According to HSE06, SrZnO2 (No. 62) has a total magnetization per formula unit of 0.00 Bohr magnetons.
According to r2SCAN, Sr3Al5P (No. 59) has a magnetic moment of 0.00 μB/formula unit.
At the r2SCAN+U level, Na2FeBO4 (No. 7) shows a magnetic moment of 0.00 μB/formula unit.
According to PBE, Mn3Fe2OsPt4 (No. 123) has a magnetic moment per formula unit of 0.00 μB.
At the r2SCAN+U level, PbMnF4 (No. 15) shows a magnetic moment of 0.00 μB/formula unit.
At the r2SCAN level, ZrMn6Ge5Sb (P-6m2) (remark: the magnetic order is undecided) shows a magnetic moment of 0.00 μB/formula unit.
According to r2SCAN, CaY3H11 (No. 160) has a total moment μ_tot of 0.00 μB per formula unit.
At the HSE06+D3 level, Cu2CdSnTe3S (Cm) shows a total magnetic moment per formula unit of 0.00 μB.
According to r2SCAN, LaAgGeS4 (No. 40) has a net magnetic moment of 0.00 μB/formula unit.
At the r2SCAN level, Y8Ge5C2 (No. 82) shows a magnetic moment per formula unit of 0.00 μB.
According to HSE06, 15R-ZnS has a net magnetic moment of 0.00 μB/formula unit.
According to r2SCAN+rVV10, rhombohedral NdOF (R-3m) (remark: 4f moments left out) has a total spin moment of 0.00 μB per formula unit.